DFT-r2SCAN gives VPd2Zn in Fmmm a DOS within ~0.4 eV of EF of 0.665 states/eV per atom, a Voigt–Reuss–Hill shear modulus of 64.16 GPa, a Young's modulus (Voigt–Reuss–Hill average) of 169.3 GPa, a maximum site-projected spin moment of 2.147 Bohr magnetons, a Hill-averaged Poisson ratio of 0.319 and an aggregate compressional wave velocity VP of 5.035 km s⁻¹.
r2SCAN+rVV10 predicts that a niobium-for-hafnium substitution (Nb_Hf) (5-fold site) in Hf3S4Te2 in C2/m, #12 (1 of 9 replaced) has a DOS within ~0.4 eV of EF of 0.259 states/eV per atom.
DFT-HSE06 gives a neutral magnesium vacancy (V_Mg) (next to 2 La, 8 Mg and 2 Zn) in intermetallic Mg4LaZn in Pmma, #51 (calculated in a cell of 24 atoms) a DOS within ~0.4 eV of EF of 0.505 states/eV per atom.
DFT-HSE06 predicts that a neutral interstitial krypton atom (Kr_i) in lanthanum platinum silicide La3PtSi3 in P-1, #2 (calculated in a cell of 28 atoms) has a DOS within ~0.4 eV of EF of 0.415 states/eV per atom.